Simulation summary

trigonal CsK$_2$Yb(PO$_4$)$_2$ (P-3m1) | DFT-r2SCAN | square root of the c-axis mean-square displacement (MSD) of Cs at 298 K 0.105 Å | u$_{rms}$,⊥c(Cs, 298 K) 0.135 Å | square root of the c-axis mean-square displacement (MSD) of K at 298 K 0.158 Å | u$_{rms}$,⊥c(K, 298 K) 0.113 Å | square root of the c-axis mean-square displacement (MSD) of Yb at 298 K 0.091 Å | u$_{rms}$,⊥c(Yb, 298 K) 0.068 Å
orthorhombic LaNi$_4$Si (Cmmm) | DFT-r2SCAN | root mean square displacement (RMSD) of La along the crystallographic a axis at 298 K 0.073 Å | r.m.s. amplitude of vibration of lanthanum parallel to the b axis at 298 K 0.081 Å | square root of the c-axis mean-square displacement (MSD) of La at 298 K 0.082 Å | root mean square displacement (RMSD) of Ni along the crystallographic a axis at 298 K 0.086 Å | r.m.s. amplitude of vibration of nickel parallel to the b axis at 298 K 0.084 Å | square root of the c-axis mean-square displacement (MSD) of Ni at 298 K 0.071 Å
rhombohedral Ba$_6$Sc$_2$W$_3$O$_{18}$ (R-3m) | DFT-r2SCAN | square root of the c-axis mean-square displacement (MSD) of O at 298 K 0.085 Å | u$_{rms}$,⊥c(O, 298 K) 0.087 Å
rhombohedral Sr$_4$SnO$_6$ (R-3c) | DFT-r2SCAN | square root of the c-axis mean-square displacement (MSD) of Sr at 298 K 0.079 Å | u$_{rms}$,⊥c(Sr, 298 K) 0.085 Å | square root of the c-axis mean-square displacement (MSD) of Sn at 298 K 0.056 Å | u$_{rms}$,⊥c(Sn, 298 K) 0.063 Å | square root of the c-axis mean-square displacement (MSD) of O at 298 K 0.082 Å | u$_{rms}$,⊥c(O, 298 K) 0.092 Å
Nb2O3 (C2/c) | DFT-r2SCAN | root mean square displacement (RMSD) of Nb along the crystallographic a axis at 298 K 0.050 Å | r.m.s. amplitude of vibration of niobium parallel to the b axis at 298 K 0.047 Å | square root of the c-axis mean-square displacement (MSD) of Nb at 298 K 0.053 Å | root mean square displacement (RMSD) of O along the crystallographic a axis at 298 K 0.065 Å | r.m.s. amplitude of vibration of oxygen parallel to the b axis at 298 K 0.065 Å | square root of the c-axis mean-square displacement (MSD) of O at 298 K 0.068 Å
orthorhombic NbIrSi (Pnma) | DFT-r2SCAN | root mean square displacement (RMSD) of Nb along the crystallographic a axis at 298 K 0.054 Å | r.m.s. amplitude of vibration of niobium parallel to the b axis at 298 K 0.065 Å | square root of the c-axis mean-square displacement (MSD) of Nb at 298 K 0.054 Å | root mean square displacement (RMSD) of Ir along the crystallographic a axis at 298 K 0.051 Å | r.m.s. amplitude of vibration of iridium parallel to the b axis at 298 K 0.052 Å | square root of the c-axis mean-square displacement (MSD) of Ir at 298 K 0.054 Å
tetragonal InCrSbO$_6$ (P4$_2$nm) | r2SCAN+U | square root of the c-axis mean-square displacement (MSD) of O at 298 K 0.067 Å | u$_{rms}$,⊥c(O, 298 K) 0.079 Å
triclinic CsSbO(OH)$_4$ (P-1) | DFT-r2SCAN | root mean square displacement (RMSD) of O along the crystallographic a axis at 298 K 0.159 Å | r.m.s. amplitude of vibration of oxygen parallel to the b axis at 298 K 0.156 Å | square root of the c-axis mean-square displacement (MSD) of O at 298 K 0.135 Å | root mean square displacement (RMSD) of H along the crystallographic a axis at 298 K 0.185 Å | r.m.s. amplitude of vibration of hydrogen parallel to the b axis at 298 K 0.185 Å | square root of the c-axis mean-square displacement (MSD) of H at 298 K 0.170 Å